beta-CeS2 by r2SCAN => density 5.02 g/cc [measured: density = 4.9 g/cm³ (orthorhombic)]
In2SbTe5 (space group P-3m1) by r2SCAN+rVV10 => density 6.08 g/cc, decomposition energy (negative if stable) 28 meV atom⁻¹, cohesive energy 2.85 eV per atom, density of states at the Fermi level 0.02 per eV per atom
amorphous W80La20 (at.%) by r2SCAN (remark: a learned potential made the glass) => density 13.829 g/cc, formation energy relative to the pure elements 0.504 eV per atom
NaSrP (sodium strontium phosphide) (space group #189) by r2SCAN => density 3.09 g/cc, decomposition energy (negative if stable) -81 meV atom⁻¹, cohesive energy 3.07 eV per atom
K6CdP2Te (space group #166) by r2SCAN => density 2.30 g/cc, decomposition energy (negative if stable) 1 meV atom⁻¹, cohesive energy 2.23 eV per atom
Te2O5 (space group #15) by r2SCAN+rVV10 => density 6.20 g/cc, decomposition energy (negative if stable) 59 meV atom⁻¹, cohesive energy 3.76 eV per atom [measured: Te2O5 (P21): density = 5.69 g/cm³]
BaYbInF7 (barium ytterbium indium fluoride) (space group #13) by r2SCAN => density 6.29 g/cc, cohesive energy 4.88 eV per atom, density of states at the Fermi level 0.48 per eV per atom
SiSe (space group #36) by r2SCAN => density 3.47 g/cc, decomposition energy (negative if stable) 54 meV atom⁻¹, cohesive energy 3.94 eV per atom
In2SiO3 (space group #2) by r2SCAN => density 5.16 g/cc, decomposition energy (negative if stable) 50 meV atom⁻¹, cohesive energy 4.99 eV per atom, density of states at the Fermi level 0.10 per eV per atom
CaNb3O8 (space group Cm) by r2SCAN => density 4.30 g/cc
PaAuSn (space group P63/mmc) by PBEsol => density 13.92 g/cc, decomposition energy (negative if stable) 71 meV atom⁻¹, density of states at the Fermi level 1.66 per eV per atom
amorphous Ga20As44Se36 by r2SCAN+rVV10 (remark: a learned potential made the glass) => density 4.71 g/cc